[r2SCAN meta-GGA] Cu3MnTe2S2 in Cmm2: energy above the ground-state hull = 76 meV per atom, E_coh = 3.49 eV per atom, electronic density of states at the Fermi level N(EF) = 0.37 per eV per atom, γ_band = 6.96 mJ/(mol K²), mass density = 5.26 g/cc, energy of formation including the spin-orbit interaction = -0.322 eV per atom
[r2SCAN meta-GGA] Y2Ni3AlSi4 (yttrium nickel aluminum silicide) in P-4m2: energy above the ground-state hull = 14 meV per atom, E_coh = 5.27 eV per atom, electronic density of states at the Fermi level N(EF) = 0.31 per eV per atom, γ_band = 7.2 mJ/(mol K²), mass density = 5.37 g/cc
[r2SCAN meta-GGA] ZnTi3CN in P-3m1: energy above the ground-state hull = 68 meV per atom, E_coh = 5.74 eV per atom, electronic density of states at the Fermi level N(EF) = 0.42 per eV per atom, γ_band = 5.94 mJ/(mol K²), mass density = 5.33 g/cc
[r2SCAN meta-GGA] intermetallic AuZn5Ga2 in Cm: energy above the ground-state hull = 69 meV per atom, E_coh = 2.08 eV per atom, electronic density of states at the Fermi level N(EF) = 0.27 per eV per atom, γ_band = 5.12 mJ/(mol K²), mass density = 8.22 g/cc, energy of formation including the spin-orbit interaction = -0.027 eV per atom